First-principles data

r²SCAN gives Tm₃Sc₂Al₃O₁₂ garnet (remark: 4f moments left out) a total magnetic moment of 0.00 μB per formula unit.
r²SCAN gives Fe₄RhPd₄ in No. 139 a total magnetic moment of 15.22 μB per formula unit.